First-principles data

## Y4RhAl [F-43m]
r²SCAN results
DOS at EF: 0.61 per eV per atom

## Nb4MnSi3 [I4/mcm]
r²SCAN results
DOS at EF: 0.31 per eV per atom